Calculated properties

Within GAM, Fe5GaIn2 (space group P4/mmm) (remark: another spin order may be lower) is found to have a magnetic moment per formula unit of 13.12 μB.